Simulation summary

1. ScInTe2 [R3m], (01-12) surface, ending in half a plane of In over Te: r²SCAN+rVV10 E_vac − E_F 4.23 eV
2. Bi4Sb3Te [Pm], (10-1) surface, ending in Bi over BiSb2: r²SCAN+rVV10 E_vac − E_F 4.21 eV